Calculated properties

Mo2N5TaW2 (P3m1, no. 156); PBEsol; unit cell volume: 101.2 Å³; number of formula units Z: 1; volume per atom: 10.12 Å³
O22Sn8Zr3 (P21, no. 4); r2SCAN; volume of the unit cell: 796.0 Å³; number of atoms in the cell: 66